First-principles data

Q: What does DFT-PBEsol give for GeSi₂N₄ (Pm, #6)?
A: The hole mass (harmonic mean over directions) is 1.192 m_e.

Task: estimate the DFT (LDA) result for ordered MoS₀.₂₅Se₁.₇₅ (P3m1, #156) (biaxially strained by -1.5% in the (0001) plane, cell otherwise fixed).
Answer: hole mass (harmonic mean over directions) 1.142 m_e

Task: estimate the PBE+D3(BJ) result for 3C-carborundum (uniaxial strain ε = -2.4% along [110]) (remark: doubtful).
Answer: hole mass (harmonic mean over directions) 0.512 m_e
As measured, unstrained SiC (3C, F-43m) has a hole mass of 0.45 m_e.

Task: estimate the DFT (LDA) result for NaGaTe2 (I-42d).
Answer: hole mass (harmonic mean over directions) 0.340 m_e